Experimental results

Experiment gives Au a Sommerfeld coefficient of 0.67 mJ/(mol K²). Experiments find that C8Cs has a Sommerfeld coefficient of 5.7 mJ/(mol K²). Experiment gives CeCoIn5 (C/T at Tc, normal state, temperature dependent, 2.3 K) a Sommerfeld coefficient of 350 mJ/(mol K²). Experiments find that CeIrIn5 (P4/mmm, HoCoGa5 type, approximate, normal state above Tc) has a Sommerfeld coefficient of 700 mJ/(mol K²).